Simulation summary

Q: What does DFT-r2SCAN give for C$_2$H$_2$F$_5$N$_3$S (P2$_1$/c)?
A: The r²SCAN bandgap excluding SOC is 4.96 eV.

Q: What does r2SCAN+rVV10 give for Ba$_6$TeSe$_3$S$_2$ (C2/m)?
A: The square root of the a-axis mean-square displacement of Ba at 298 K is 0.106 Å, the rms displacement of Ba along the b axis at 298 K is 0.104 Å, the root-mean-square displacement of barium along the c axis at 298 K is 0.104 Å, the square root of the a-axis mean-square displacement of Te at 298 K is 0.105 Å, the rms displacement of Te along the b axis at 298 K is 0.102 Å and the root-mean-square displacement of tellurium along the c axis at 298 K is 0.099 Å.

Q: What does r2SCAN with HSE06 band edges give for $\mathrm{Vac_{O}}$ in strontium metasilicate (P$\bar{1}$) (2i, frac. coords. 0.43 0.37 0.4, growth conditions minimizing the defect's E$_{form}$) (remark: further charges may be stable)?
A: The E$_{form}$ (E$_F$ at midgap) is 1.26 eV.

Q: What does DFT-HSE06 give for $\mathrm{H_{i}}$ in HfCa$_6$O$_8$ (Fm$\bar{3}$m)?
A: The transition level (+1/-1) above E$_v$ is 4.27 eV and the transition level (+1/-1) below E$_c$ is 1.58 eV.